First-principles data

| formula | symmetry | functional | remark | result |
|---|---|---|---|---|
| Nb14VSn | P4/mmm, no. 123 | r²SCAN | - | V-site μ_spin magnitude (incl. SOC) 1.37 μB |
| NaGeAs | R3m, no. 160 | PET-OMat-S (machine-learned potential) | without LO-TO splitting | highest Γ-point phonon frequency 260 cm-1 |